{"compound": "Ru3B4", "space_group": "P63/mmc", "method": "r²SCAN", "unit-cell volume [Å³]": 134.0, "number of atoms in the cell": 14}
{"compound": "MoNi15Al4", "space_group": "P4/mmm", "method": "GGA-PBE", "unit cell volume [Å³]": 227.2, "number of atoms in the cell": 20}
{"compound": "ferroelectric LiNbO3", "space_group": "R3c", "method": "MACE-MPA-0 (machine-learned potential)", "unit cell volume (hexagonal axes) [Å³]": 335.5, "number of formula units Z": 6}
{"compound": "KAgTiF6", "space_group": "P312", "method": "r²SCAN", "cell volume [Å³]": 154.9, "number of atoms in the cell": 9, "volume per atom [Å³]": 17.21}
{"compound": "BaCuO2", "space_group": "Cmcm", "method": "GGA-PBEsol", "unit-cell volume (16 atoms) [Å³]": 252.3}
{"compound": "FeRhAl2", "space_group": "I4/mmm", "method": "r²SCAN", "unit cell volume (Z = 2) [Å³]": 103.7, "volume per atom [Å³]": 12.96}
{"compound": "BaAgZnGa2", "space_group": "I-4m2", "method": "HSE", "unit-cell volume (Z = 2) [Å³]": 232.2, "volume per atom [Å³]": 23.22}
{"compound": "CsAg2Cl3", "space_group": "Immm", "method": "DFT-LDA", "unit cell volume [Å³]": 305.4, "number of formula units Z": 2}
{"compound": "CeLuK2F8", "space_group": "P4/mmm", "method": "GGA-PBEsol", "unit-cell volume (24 atoms) [Å³]": 371.3}
{"compound": "P2S", "space_group": "C2/m", "method": "DFT-LDA", "remark": "doubtful: it relaxed to a cell whose proportions differ from the given one's by over 8%", "cell volume V (12 atoms) [Å³]": 233.6}
{"compound": "Hf2Sb3Te", "space_group": "Pnnm", "method": "r²SCAN", "unit cell volume [Å³]": 595.0, "number of atoms in the cell": 24, "volume per atom [Å³]": 24.79}
{"compound": "Ba5V3O13", "space_group": "P63/m", "method": "r2SCAN+U", "unit cell volume [Å³]": 753.1, "number of atoms in the cell": 42, "volume per atom [Å³]": 17.93}
{"compound": "K2Na2Ta3WO12", "space_group": "R3m", "method": "r²SCAN", "volume of the conventional unit cell (hexagonal axes) [Å³]": 740.4, "number of atoms in the cell": 60}
{"compound": "Nb3B2", "space_group": "P4/mbm", "method": "r2SCAN+SOC", "unit-cell volume (Z = 2) [Å³]": 126.9}
{"compound": "ordered Ga0.8Al0.2P0.8As0.2", "space_group": "Imm2", "method": "GGA-PBEsol", "volume of the unit cell [Å³]": 413.3, "number of atoms in the cell": 20}
{"compound": "LaIrP", "space_group": "I41md", "method": "r²SCAN", "cell volume V (Z = 4) [Å³]": 247.8, "volume per atom [Å³]": 20.65}
{"compound": "ordered Ag2Cd0.5Hg0.5Br4", "space_group": "Amm2", "method": "GGA-PBEsol", "unit cell volume [Å³]": 858.2, "number of atoms in the cell": 28}
{"compound": "C3Si", "space_group": "Pmma", "method": "rSCAN", "cell volume V [Å³]": 63.93, "number of atoms in the cell": 8, "volume per atom [Å³]": 7.991}
{"compound": "SrZn3", "space_group": "R-3m", "method": "r²SCAN", "unit cell volume (hexagonal axes, Z = 3) [Å³]": 270.5}
{"compound": "rhombohedral LaAlO3", "space_group": "R-3c", "method": "vdW-DF", "volume of the conventional unit cell (hexagonal axes, 30 atoms) [Å³]": 345.4}
{"compound": "B1 HgTe", "method": "PET-OMat-S (machine-learned potential)", "cell volume V (Z = 4) [Å³]": 232.5}
{"compound": "SrCl2", "space_group": "P4/nmm", "method": "r2SCAN+rVV10", "volume of the unit cell (Z = 2) [Å³]": 157.4, "volume per atom [Å³]": 26.24}
{"compound": "Cs4Na4Tl4BiSb3", "space_group": "R3m", "method": "GGA-PBEsol", "conventional cell volume (hexagonal axes, Z = 3) [Å³]": 1840}
{"compound": "ordered HgTe0.25S0.75", "space_group": "Pmn21", "method": "r2SCAN+rVV10", "cell volume [Å³]": 442.7, "number of atoms in the cell": 16}